Computed values

## MgGa2SnAs4 (space group I-42m), Sn on the Ga site
r²SCAN+rVV10 with HSE06 band edges results
(+/0) defect level above the top of the valence band: 1.16 eV
(+/0) defect level below the bottom of the conduction band: 0.01 eV

## scheelite-type BaWO4, H in an interstitial position
r²SCAN with HSE06 band edges results
(+/-) defect level above the top of the valence band: 4.11 eV
(+/-) defect level below the bottom of the conduction band: 2.21 eV

## Ba3As14 (space group P21/c), Sn on As's site, site 4e at 0.34 0.72 0.72
r²SCAN+rVV10 with HSE06 band edges results
remark: further charges may be stable
(0/-) defect level above the top of the valence band: 0.38 eV
(0/-) defect level below the bottom of the conduction band: 1.38 eV

## Y4Al2O9 (space group P2_1/c), substitutional Zr on the Y site, reduced coordinates (0.28, 0.09, 0.81), position 4e
HSE06 results
remark: further charges may be stable
(+/-) defect level above the top of the valence band: 5.39 eV
(+/-) defect level below the bottom of the conduction band: 0.74 eV

## m-HfO2, defect pair of substitutional Sr on the Hf site and substitutional Sr on the Hf site
r2SCAN results
remark: the host may rearrange around Sr_Hf–Sr_Hf(-2)
(2-/4-) defect level above the top of the valence band: 1.35 eV

## Mg2GeSiN4 (space group Pmn2_1), substitutional Al on the Si site
r²SCAN with HSE06 band edges results
remark: further charges may be stable
(0/-) defect level above the top of the valence band: 1.02 eV
(0/-) defect level below the bottom of the conduction band: 2.95 eV

## CsTmZnSe3 (space group Cmcm), substitutional Ba on the Cs site
HSE06 results
remark: 4f levels left out
(+/-) defect level above the top of the valence band: 2.84 eV
(+/-) defect level below the bottom of the conduction band: 0.23 eV

## La6MoO12 (space group R-3), native O interstitial
HSE06 results
(2+/0) defect level above the top of the valence band: 1.03 eV
(2+/0) defect level below the bottom of the conduction band: 2.69 eV
(0/2-) defect level above the top of the valence band: 1.93 eV
(0/2-) defect level below the bottom of the conduction band: 1.79 eV

## wollastonite-1A (CaSiO3), native Ca interstitial
r²SCAN with HSE06 band edges results
remark: further charges may be stable
(2+/+) defect level above the top of the valence band: 5.68 eV
(2+/+) defect level below the bottom of the conduction band: 0.99 eV
(+/0) defect level above the top of the valence band: 5.93 eV
(+/0) defect level below the bottom of the conduction band: 0.73 eV

## CsCa(N3)3·H2O (space group P-1), substitutional Cl on the O site
HSE06 results
(+/-) defect level above the top of the valence band: 2.37 eV
(+/-) defect level below the bottom of the conduction band: 3.04 eV

## ZrSiO4 glass, substitutional Fe on the Si site, arithmetic mean over sites
HSE06 results
remark: this method failed its lab check; a learned potential made the glass; the carrier often lies away from the defect; often metastable
(2-/3-) defect level above the top of the valence band: 5.49 eV
(2-/3-) defect level below the bottom of the conduction band: 0.08 eV

## LaCuHf2N4 (space group Cmcm), La vacancy
r²SCAN with HSE06 band edges results
(2-/3-) defect level above the top of the valence band: 0.67 eV
(2-/3-) defect level below the bottom of the conduction band: 0.34 eV